DFT results

At the r2SCAN level, In8GaBi2 (C2/m) shows a nearest-neighbour In–Ga distance of 2.80 Å, a minimum In–In interatomic distance of 3.03 Å and a nearest-neighbour In–Bi distance of 3.18 Å.